DFT results

RbTl2MnCl5 [I4/mcm]
functional: r²SCAN+U+rVV10
cell volume: 1017 Å³
number of atoms in the cell: 36
volume per atom: 28.26 Å³

hexagonal CeCo3Ag2 [#191]
functional: PBEsol
remark: doubtful
volume of the unit cell: 95.16 Å³
number of formula units Z: 1
volume per atom: 15.86 Å³

monoclinic KAuCdSe2 [#13]
functional: PET-MAD-S 1.6 (machine-learned potential)
unit cell volume (10 atoms): 288.2 Å³

hexagonal LaAuSb [#194]
functional: r2SCAN
volume of the unit cell: 325.7 Å³
number of atoms in the cell: 12
volume per atom: 27.14 Å³